Ce$_2$H$_4$P (#166) by r²SCAN -> states at the Fermi level per eV per atom of its element (Ce 5d) 0.059, states at the Fermi level per eV per atom of its element (Ce 4f) 2.19, states at the Fermi level per eV per atom of its element (P 3p) 0.076, states at the Fermi level per eV per atom of its element (H 1s) 0.005
ScMgIn (P3m1) by r²SCAN -> states at the Fermi level per eV per atom of its element (Sc 3d) 0.95, states at the Fermi level per eV per atom of its element (In 5s) 0.035, states at the Fermi level per eV per atom of its element (In 5p) 0.29